Cs2AuI [Fm-3m]
functional: rSCAN
unit cell volume: 715.8 Å³
number of formula units Z: 4

Sr2PtPI [R3m]
functional: r2SCAN+rVV10
unit cell volume (hexagonal axes): 418.2 Å³
number of formula units Z: 3